alpha-Bi2Mo3O12
functional: r2SCAN
incompressibility: 53 GPa

TiSiO4 [Pnc2]
functional: PET-MAD-S 1.6+D3(BJ) (machine-learned potential)
incompressibility: 271 GPa